Simulation summary

crystal, symmetry, case, functional, remark, result
Ga3O3(PO4), R3m, -, HSE06, -, electronic dielectric constant 3.09; refractive index n 1.76; optical anisotropy Δn 0.013; reflectance in the transparent region below the gap 0.076; electronic polarisability 11.9 Å³ per formula unit
Cr₁.₅V₁.₅S₄, No. 12, disordered solid solution, r2SCAN, -, mean nearest-neighbour V–S distance 2.46 angstrom; mean nearest-neighbour Cr–S distance 2.43 angstrom
"SrSi/Si (111) metal-semiconductor junction, with Cl segregation", -, -, r2SCAN, -, areal energy density of the interface -0.46 J/m²
GeNbRh, No. 216, -, r2SCAN, -, largest longitudinal component of the piezoelectric stress tensor in any direction 0.14 C/m2; maximum longitudinal piezoelectric strain coefficient 0.7 pC/N; maximum piezoelectric strain constant in shear 1.3 pC/N; magnitude of the hydrostatic piezoelectric coefficient dh 0.0 pC/N; largest longitudinal piezoelectric voltage constant 2.8 mV m/N; largest squared electromechanical coupling coefficient for thickness vibration 0.0 %
half-Heusler BiNiY, -, p-type transport, HSE06+SOC, -, 300 K Seebeck coefficient when doped to 1e+18 carriers per cubic centimeter 190 uV/K; 300 K Seebeck coefficient when doped to 1e+19 carriers per cubic centimeter 203 uV/K; 300 K Seebeck coefficient when doped to 1e+20 carriers per cubic centimeter 68 uV/K
GeSiSn, No. 12, "biaxial ε∥ = -1.6%, (100) plane", r2SCAN, -, softest optical mode frequency at q = 0 (negative if unstable) 58.76 cm^-1
BaSb2O6, P4/mmm, -1% biaxial strain in the (001) plane, PBEsol, -, softest optical mode frequency at q = 0 (negative if unstable) 112.5 cm^-1
GeLiOsTa, No. 216, fixed LiTaOsSi cell, Hartree-Fock, -, calculated minimum direct band gap 7.461 eV
Rb3CeP2S8, P21, -, r2SCAN+rVV10, -, local magnetic moment on Ce 0.99 Bohr magnetons
Cl₄ILiPa, No. 12, -, r2SCAN+rVV10, -, atomic volume 29.4 Å3/atom
a-As₃₁Si₁₁Se₃₁S₂₇, -, -, r2SCAN+rVV10, a learned potential made the glass, optical dielectric constant 6.22; static dielectric constant ε0 8.47
B₆F₂O₁₁Sr₃, No. 4, conduction-band electrons, r2SCAN+SOC, -, 300 K Seebeck coefficient when doped to 1e+18 carriers per cubic centimeter -431 uV/K; 300 K Seebeck coefficient when doped to 1e+19 carriers per cubic centimeter -238 uV/K; 300 K Seebeck coefficient when doped to 1e+20 carriers per cubic centimeter -82 uV/K
Co₃MnO₈, No. 166, calculated at 300 K, r2SCAN+U+rVV10, -, ω at 50% κph accumulation 118 cm^-1; ω at 90% κph accumulation 282 cm^-1
Ag₂AuMg₄Pd, No. 166, -, r2SCAN, -, Pd 4d PDOS at EF (states/eV/Pd atom) 0.12; Ag 4d PDOS at EF (states/eV/Ag atom) 0.024; Au 5d PDOS at EF (states/eV/Au atom) 0.040
Mn4ZnC2P, P-6m2, -, r2SCAN, -, mean Mn Bader volume 9.3 Å³; mean Zn Bader volume 16.2 Å³; mean C Bader volume 9.8 Å³; mean P Bader volume 14.9 Å³
Ba₂F₆Pd, No. 64, p-type transport, r2SCAN+SOC, "The holes are so heavy that they may hop rather than move in bands, which the calculation assumes", 900 K Seebeck coefficient when doped to 1e+18 carriers per cubic centimeter 819 uV/K; 900 K Seebeck coefficient when doped to 1e+19 carriers per cubic centimeter 621 uV/K; 900 K Seebeck coefficient when doped to 1e+20 carriers per cubic centimeter 422 uV/K; 900 K Seebeck coefficient when doped to 1e+21 carriers per cubic centimeter 218 uV/K
Cd₂CrF₈Li, No. 65, -, r2SCAN+U, -, mean Li Bader volume 3.5 Å³; mean Cd Bader volume 14.3 Å³; mean Cr Bader volume 7.5 Å³; mean F Bader volume 14.7 Å³
MoNbTi₂, No. 216, -, r2SCAN, -, mass density 7.00 g/cm³
Ga₃RhSc₃, No. 12, -, r2SCAN, -, plasma frequency ωp 2.44 eV; RMS Fermi velocity 3.15 ×10⁵ m/s; ρλ 28.1 ×10⁻¹⁶ Ω m²; minimum unscreened plasma frequency 1.63 eV; largest principal plasma frequency 3.30 eV; ρ0λ along the best axis 16.4 ×10⁻¹⁶ Ω m²
O₁₂SnV₄, No. 5, -, r2SCAN, -, largest phonon frequency in the Brillouin zone 1079 cm^-1; maximum longitudinal phonon frequency at the Gamma point 1075 cm^-1; ⟨ωph⟩ 414 cm^-1; ΘD from the first moment of the phonon DOS 794 K; maximum phonon gap 94 cm^-1; zero-point vibrational energy (ZPVE) 76.9 meV atom⁻¹
GdB₆/H-terminated diamond (110) metal-semiconductor junction, -, -, r2SCAN, -, areal energy density of the interface 0.73 J/m²
Ba2TeSe3, Immm, electrons, r2SCAN+SOC, "The undoped crystal's own electrons and holes change the coefficient by 10 μV/K or more up to 10²¹ per cm³ at 300 K, up to 10²¹ at 600 K and up to 10²¹ at 900 K, and the second set's often at heavier doping and lower temperature too. Those values, of which some even have their sign reversed, hang on the overlap, and on giving electrons and holes the same relaxation time. r2SCAN can close a real gap. HSE06 gives these bands no gap", 300 K Seebeck coefficient when doped to 1e+18 carriers per cubic centimeter 2 uV/K; 300 K Seebeck coefficient when doped to 1e+19 carriers per cubic centimeter 1 uV/K; 300 K Seebeck coefficient when doped to 1e+20 carriers per cubic centimeter -5 uV/K
Ca₈Mn₃N₈, No. 12, -, r2SCAN, -, avg. Bader charge (Ca) 1.45 e; avg. Bader charge (Mn) 0.67 e; avg. Bader charge (N) -1.70 e
Ba₅Ge₃, No. 130, -, r2SCAN, -, "CIELAB lightness 73; CIELAB a* (+ red, − green) -1; CIELAB b* 2; colour coordinate C* (CIELAB) 2"